formula, space group, system, functional, result, measured
bixbyite-type N₂OZr₂, Ibca, -, r²SCANh, theoretical E_g^dir 2.85 eV; calculated density 5.80 g cm⁻³; energy above the convex hull of competing phases 11 meV/atom, -
tetragonal ReSi₂, I4/mmm, -, r2SCAN, minimum plasma energy over polarizations 5.31 eV; fraction of incident solar radiation absorbed by a flat surface 47 %; −ε_1/ε_2 at 800 nm 0.82; spectral reflectance at 800 nm 66 %; visible light transmittance of a film 10 nm thick 64 %, -
cubic BaF₃Mn, Pm3̄m, -, r²SCAN+U, calculated density 4.80 g cm⁻³; energy above the convex hull of competing phases 592 meV/atom; Fermi-level density of states 0.58 per eV per atom, -
cubic In₃La, Pm3̄m, +4.5% uniaxial strain along [110], r2SCAN, V/N 27.7 Å³/atom, -
triclinic Na₂O₇S₂, P1, -, PBE, formation energy -1.58 eV atom⁻¹, Na2O7S2 (P-1): formation enthalpy = -1925.1 kJ/mol (298 K)
triclinic NiSbTe₅Zr₃, P1̄, -, r2SCAN, net magnetization 0.00 μB/atom, -
tetragonal Ba₂Hf₂O₇Sr, I4/mmm, -, r²SCANh, theoretical E_g^dir 5.10 eV; theoretical SOC-corrected band gap 4.96 eV; calculated density 7.44 g cm⁻³; energy above the convex hull of competing phases 37 meV/atom, -
orthorhombic NaNb₂O₄, Pmm2, -, r2SCAN, net magnetization 0.05 μB/atom, -